According to r2SCAN, Zr2Ge (I4/mmm) has a bulk elastic modulus of 124 GPa.

At the r2SCAN+U level, Cr3Zn2O8 (P-1) shows a modulus of rigidity of 57.6 GPa, a Young's modulus E of 154 GPa, a Poisson's ratio ν of 0.34, a density of 5.01 g/cc, an incompressibility K of 156 GPa and a universal elastic anisotropy index of 2.2.

At the r2SCAN level, the (1 0 1) surface of AlCuTeO6 (P42nm) (terminated by O over Cu, O, O and Te, from the bulk band edges) shows a surface electron affinity χ of 6.59 eV.

At the r2SCAN level, Pt4Mg9Sc11 (Cmmm) shows a saturation magnetisation μ_0M_s of 0.027 T and a DOS spin polarization at EF of -2 %.

According to PET-OMat-S (machine-learned potential), GaInO3 II (+1.6% (11-20) biaxial strain) has an orientation-averaged phonon thermal conductivity at 300 K of 12.96 W m-1 K-1, a κph(300 K) perpendicular to the c axis of 14.80 W m-1 K-1, a c-axis lattice thermal conductivity at 300 K of 9.291 W m-1 K-1 and a mean κ_lat of the monoisotopic crystal at T = 300 K of 13.01 W m-1 K-1.

According to r2SCAN, Au3Sc (Pmmn) has a one-dimensional rms displacement of Sc atoms at 298 K of 0.085 Å and a one-dimensional rms displacement of Au atoms at 298 K of 0.089 Å.

According to HSE06, Sn2PbSe3 (Immm) (+0.75% (001) biaxial strain) has a theoretical bandgap energy of 0.00 eV.

According to r2SCAN, Mg3Cs4H10 (Cmce) has a density of states effective mass for electrons of 0.94 mₑ, an effective density of states in the conduction band at 300 K of 2.3e+19 per cm³, an energy distance from the lowest conduction band to the next of 0.35 eV, a hole effective mass of 2.1 mₑ, a density-of-states mass md* for holes of 3.7 mₑ and a NV (300 K) of 1.8e+20 per cm³.